Simulation summary

Q: What does r2SCAN+rVV10 give for YSeS (Cmcm, orthorhombic)?
A: The theoretical band gap E$_{g}$ is 0.00 eV.

In experiments on As2S3 (amorphous), the optical gap is 2.3 eV (absorption edge, glass).
Task: estimate the hybrid DFT (HSE06) result for anorpiment (As$_{2}$S$_{3}$).
Answer: theoretical band gap E$_{g}$ 2.67 eV

Q: What does DFT-PBEsol give for Sn$_{3}$PbO$_{8}$ (Immm, orthorhombic) (remark: doubtful: the gap is so narrow that the bands may be crossed or inverted)?
A: The theoretical band gap E$_{g}$ is 0.13 eV.

Q: What does hybrid DFT (HSE06) give for Mg$_{2}$Al$_{2}$Se$_{5}$ (P$\bar{3}$m1, trigonal)?
A: The theoretical band gap E$_{g}$ is 2.12 eV.

Task: estimate the HSE06@PBE result for AlBP2 (R3m) (+1.6% uniaxial strain along [0001], other dimensions held).
Answer: theoretical band gap E$_{g}$ 1.12 eV

Q: What does DFT-PBE give for MgTi$_{2}$H$_{7}$ (R$\bar{3}$m, rhombohedral)?
A: The theoretical band gap E$_{g}$ is 0.00 eV.

Q: What does hybrid DFT (HSE06) give for Ba$_{2}$Sn (Pnma, orthorhombic)?
A: The theoretical band gap E$_{g}$ is 0.38 eV.

Task: estimate the DFT (r2SCAN) result for Pt$_{2}$CuGa (Cmmm, orthorhombic).
Answer: theoretical band gap E$_{g}$ 0.00 eV

Q: What does DFT-PBEsol give for Pb$_{4}$Er$_{4}$HgTe$_{11}$ (C2/m, monoclinic) (remark: 4f levels left out)?
A: The theoretical band gap E$_{g}$ is 1.18 eV.

Q: What does hybrid DFT (HSE06) give for TiNb2ON4 (Cmc21)?
A: The theoretical band gap E$_{g}$ is 1.82 eV.

Q: What does DFT-PBE give for KGaSe$_{2}$ (I4/mcm, tetragonal)?
A: The theoretical band gap E$_{g}$ is 2.00 eV.

Q: What does GW (G0W0@PBE) give for AlBPSb (P3m1, trigonal)?
A: The theoretical band gap E$_{g}$ is 1.20 eV.